Computed values

1. Sc$_5$Ir$_4$Ga(130) [#83]: DFT (r2SCAN) surface energy 1.77 J/m2
2. YZr$_2$Ir$_2$In$_3$ [#38]: DFT (r2SCAN) field gradient Vzz (Y) 8.46 ×10²¹ V/m², field gradient's asymmetry (Y) 0.56, field gradient Vzz (Zr) 11.3 ×10²¹ V/m², field gradient's asymmetry (Zr) 0.17, quadrupole coupling size (Zr) 48.0 MHz, highest NQR line (Zr) 14.3 MHz
3. BaHBr(001) (P4/nmm) with a TaB$_2$(10$\bar{1}$2) (P6/mmm) overlayer: r²SCAN+rVV10 (remark: this method failed a lab check: work of separation) work of separation 0.79 J/m²
4. BaAl$_2$ZrO$_6$ [#14], (001) in-plane biaxial strain of +2.4%: DFT-PBEsol energy relative to the unstrained cell 7.918 meV/atom, mean in-plane stress, positive in tension 3.995 GPa
5. La4Te3 [C2/m]: r²SCAN+rVV10 calculated band gap with spin-orbit coupling 0.00 eV
6. Li$_2$Mn$_3$CrO$_8$ [#12]: r²SCAN+U volume 10.0 Å³/atom
7. Y$_4$AlSe$_2$ [#63]: r²SCAN+rVV10 states at the Fermi level per eV per atom of its element (Y 4d) 0.94, states at the Fermi level per eV per atom of its element (Al 3p) 0.20, states at the Fermi level per eV per atom of its element (Se 4p) 0.051
8. a-Si$_{0.71}$P$_{0.19}$Sr$_{0.1}$O$_{1.995}$: DFT (r2SCAN) (remark: a learned potential made the glass) static dielectric constant 4.825
9. Ca$_2$ZrO$_4$ [#55], V$_{O}$ center, Wyckoff position 4g (0.23, 0.04, 0): r²SCAN with HSE06 band edges (remark: further charges may be stable) unpaired electrons (charge +2) 0.00, unpaired electrons (charge +1) 1, unpaired electrons (charge 0) 0.00
10. Sr$_2$CaS$_3$ [#164]: r²SCAN+rVV10 distance to the next valence band 0.00 eV
11. TaNb$_2$Ru [#123]: DFT (r2SCAN) interband ε2 (3 eV) 20, interband ε2 (5 eV) 15
12. interface of Ag$_{0.5}$K$_{0.5}$NbO$_3$ with LaAlO$_3$, pseudomorphic on NdGaO$_3$(001): a dielectric-dependent hybrid with spin–orbit coupling (remark: this method failed a lab check: barrier for electrons) electron barrier from the first layer into the second 2.39 eV
13. VCoPt14 [P4/mmm]: DFT (r2SCAN) mean Bader basin volume (V) 8.9 Å³, mean Bader basin volume (Co) 9.7 Å³, mean Bader basin volume (Pt) 15.8 Å³
14. PbB4O7 [Pmn21], Nd on Pb's site: r²SCAN with HSE06 band edges (remark: further charges may be stable) unpaired electrons outside 4f shells (charge +1) 0.00, unpaired electrons outside 4f shells (charge 0) 1
15. Ca$_2$MgF$_6$ [#136], 300 K: DFT (r2SCAN) frequency below which heat is carried in 100 nm grains (50%) 93 cm-1, frequency below which heat is carried in 100 nm grains (90%) 268 cm-1
16. Ni$_5$Cu [#187], (0001) in-plane biaxial strain of +0.75%: DFT-PBEsol volume 10.7 Å³/atom